Simulation summary

Crystal	Space group	System	Functional	Formation energy from the elements [eV per atom]
In2CdSc3La3Mg3	No. 44	-	HSE06	-0.32
W2NiLa2Ra2O12	No. 166	-	r²SCAN+U	-2.87
ordered Si0.5Ge0.5S2	No. 164	superlattice with a 1 + 1 repeat	PET-OMAD-S+D3(BJ) (machine-learned potential)	-0.62
CrYF6	No. 12	-	r²SCAN+U+rVV10	-3.67